Computed values

Nb2Ni [Fmmm, No. 69] was studied in HISS, where its unit cell volume equals 181.8 Å³ and its number of formula units Z equals 4.

BaSr3Te4 [Pm-3m] was studied in PBEsol+D3, where its unit cell volume equals 295.1 Å³ and its number of atoms in the cell equals 8.

Within PBEsol, LaGaN2 [P3121] is found to have a unit-cell volume (12 atoms) of 179.1 Å³.

YAuSi [P63mc] was studied in r2SCAN+D3(BJ)-ATM+SOC (remark: doubtful), where its unit cell volume equals 122.4 Å³ and its number of formula units Z equals 2.